When the Va_Si-Va_O complex in low quartz (silicon dioxide) is calculated with HSE06 (remark: v_O–v_Si(-4) may not be converged; shallow levels aren't counted), the lowest stable q is -4 e.
We ran HSE06 on the Va_Ga-Be_Ga complex in wurtzite gallium(III) nitride (remark: Be_Ga–v_Ga(-4) may not be converged; Be_Ga–v_Ga can rearrange into a lower defect; shallow levels aren't counted) and found that its lowest stable q is -4 e.
We ran HSE06 on the Zn_Ga-N_O complex in β-gallia (No. 12) (remark: shallow levels aren't counted) and found that its lowest stable q is -2 e.
When N on O's site next to a vacancy of O in MgO (Fm-3m) is calculated with HSE06 (remark: shallow levels aren't counted), the lowest stable q is -1 e.
We ran HSE06 on Y on Zr's site next to Y on Zr's site in HfZrO4 (Pc) (an ordered alloy) (remark: shallow levels aren't counted) and found that its lowest stable q is -2 e.